Computed values

PBEsol+DMFT gives Sr2PtNi3 [#166] (lattice fixed to that of Sr2PtPd3) an electronic specific heat coefficient of 35.160 mJ/(mol K²). PBEsol+DMFT gives NbIr3 [#221] (+0.75% isotropic strain within the (001) plane) an electronic specific heat coefficient of 3.556 mJ/(mol K²). r²SCAN gives HfTaGa6 [P4/mmm] an energy above the convex hull of 0.0 meV per atom, a cohesive energy of 4.23 eV atom⁻¹, a DOS at the Fermi level of 0.15 per eV per atom, a Sommerfeld parameter γ from the bare DOS at E_F of 2.88 mJ/(mol K²), a ρ_calc of 10.01 g cm⁻³ and a formation energy E_f calculated with spin–orbit coupling (SOC) of -0.313 eV atom⁻¹. r²SCAN gives AlB2-type TiB2 [#191] a phonon entropy S_ph(50 K) of 0.3 J/(mol K), a phonon entropy S_ph(100 K) of 2.4 J/(mol K), a phonon entropy S_ph(200 K) of 13.5 J/(mol K), a phonon entropy S_ph(298 K) of 27.6 J/(mol K), a phonon entropy S_ph(600 K) of 65.7 J/(mol K) and a phonon entropy S_ph(1000 K) of 100.2 J/(mol K). Experimentally, TiB2 (P6/mmm) has a standard entropy of 28.5 J/(mol K) (hexagonal, 298 K). PBEsol+DMFT gives A15 Nb3Sn [#223] (-2% isotropic strain within the (110) plane) an electronic specific heat coefficient of 14.284 mJ/(mol K²). In experiments on unstrained Nb3Sn (A15, Pm-3n), the Sommerfeld coefficient is 54.8 mJ/(mol K²). r²SCAN predicts that LaAu9Bi2 [#166] has an energy above the convex hull of 36 meV per atom, a cohesive energy of 3.53 eV atom⁻¹, a DOS at the Fermi level of 0.39 per eV per atom, a Sommerfeld parameter γ from the bare DOS at E_F of 11.0 mJ/(mol K²), a ρ_calc of 15.12 g cm⁻³ and a formation energy E_f calculated with spin–orbit coupling (SOC) of -0.243 eV atom⁻¹. PET-MAD corrected by r2SCAN, by thermodynamic integration gives LiLaPd6B [#216] a melting point T_m from a machine-learning potential with DFT corrections of 1157 K, a heat of fusion by a potential corrected by DFT of 144.0 kJ/mol and a volume change on melting (DFT-corrected potential) of 4.1 %. PBEsol+DMFT gives PtTiGeSi [#99] an electronic specific heat coefficient of 7.556 mJ/(mol K²). r2SCAN, harmonic, at constant volume gives Ti4Au4N3 [R-3m] a lattice specific heat at 298 K in the harmonic approximation (r2SCAN) of 229 J/(mol K). r²SCAN predicts that LuNiPb [#189] has an energy above the convex hull of 5 meV per atom, a cohesive energy of 4.37 eV atom⁻¹, a DOS at the Fermi level of 0.34 per eV per atom, a Sommerfeld parameter γ from the bare DOS at E_F of 2.43 mJ/(mol K²), a ρ_calc of 12.34 g cm⁻³ and a formation energy E_f calculated with spin–orbit coupling (SOC) of -0.446 eV atom⁻¹. r²SCAN predicts that TlV2TeO8 [#12] has an energy above the convex hull of 57 meV per atom, a cohesive energy of 4.89 eV atom⁻¹, a DOS at the Fermi level of 0.19 per eV per atom, a Sommerfeld parameter γ from the bare DOS at E_F of 5.5 mJ/(mol K²), a ρ_calc of 4.68 g cm⁻³ and a formation energy E_f calculated with spin–orbit coupling (SOC) of -1.830 eV atom⁻¹. r²SCAN gives YAu2Zn4 [P42/mnm] an energy above the convex hull of 19 meV per atom, a cohesive energy of 2.86 eV atom⁻¹, a DOS at the Fermi level of 0.32 per eV per atom, a Sommerfeld parameter γ from the bare DOS at E_F of 5.18 mJ/(mol K²), a ρ_calc of 10.04 g cm⁻³ and a formation energy E_f calculated with spin–orbit coupling (SOC) of -0.473 eV atom⁻¹. r2SCAN+rVV10 predicts that Tl2U2HfTe6 [#12] has an energy above the convex hull of 38 meV per atom, a cohesive energy of 4.33 eV atom⁻¹, a DOS at the Fermi level of 0.04 per eV per atom, a Sommerfeld parameter γ from the bare DOS at E_F of 1.2 mJ/(mol K²), a ρ_calc of 7.66 g cm⁻³ and a formation energy E_f calculated with spin–orbit coupling (SOC) of -0.796 eV atom⁻¹. r²SCAN predicts that monoclinic K3NaCr2O8 has a phonon entropy S_ph(50 K) of 43 J/(mol K), a phonon entropy S_ph(100 K) of 130 J/(mol K), a phonon entropy S_ph(200 K) of 269 J/(mol K), a phonon entropy S_ph(298 K) of 370 J/(mol K), a phonon entropy S_ph(600 K) of 577 J/(mol K) and a phonon entropy S_ph(1000 K) of 746 J/(mol K). PBEsol+DMFT gives Ti2Co3IrPt2 [C2/m] an electronic specific heat coefficient of 26.864 mJ/(mol K²). PBEsol+DMFT gives CoNi2Te2 [#72] an electronic specific heat coefficient of 8.795 mJ/(mol K²).